1. monoclinic Al2FeRu (space group P2/m, no. 10): DFT (r2SCAN) net magnetization 0.0 μB/atom
2. cubic LiNiScSi (space group F-43m, no. 216): DFT-PBEsol average electron effective mass 0.93 m₀
3. tetragonal Cl (space group I4/mmm, no. 139): rVV10 DOS within ~0.2 eV of EF 0.462 states/eV per atom, average Fermi velocity 11.00 10⁵ m/s
4. monoclinic C3H8BrNPd (space group P21/c, no. 14): r2SCAN+rVV10 energy separation between the two highest valence bands 0.00 eV
5. Aurivillius-phase Bi2CaO9Ta2 (space group Cmc21, no. 36): hybrid DFT (HSE06) calculated Eg^dir 4.27 eV, calculated band gap with SOC 4.00 eV
6. orthorhombic NbTa6W5 (space group Immm, no. 71), -1.5% biaxial strain in the (001) plane: PET-OMAD-S (machine-learned potential) E_strain 5.662 meV per atom, average in-plane stress (tensile positive) -3.783 GPa
7. cubic CaLi (space group Pm-3m, no. 221): PET-OMAD-S (machine-learned potential) longitudinal wave velocity of the polycrystalline aggregate 4.638 km s⁻¹, vt (polycrystal) 2.619 km s⁻¹, θD from elastic constants 277.6 K
8. tetragonal ordered Mg0.5Cd0.5GeAs2 (space group I-4, no. 82), +2% uniaxial strain along [100], other dimensions held: DFT (r2SCAN) calculated lowest direct band-gap energy E_dir 0.585 eV
9. orthorhombic SSn (space group Pnma, no. 62): r2SCAN+rVV10 average electron effective mass 0.26 m₀ [experiment: electron mass = 0.45 m_e (orthorhombic, density-of-states)]
10. monoclinic I2Sn (space group C2/m, no. 12): r2SCAN+rVV10 closest Sn–I contact distance 3.02 angstrom
11. orthorhombic Al2BaMgZn (space group Imm2, no. 44): DFT (r2SCAN) density of states at the Fermi energy 0.42 per eV per atom
12. orthorhombic AlGaPt2Rh (space group Cmmm, no. 65), 2 + 2 superlattice: DFT (r2SCAN) formation energy -0.8 eV atom⁻¹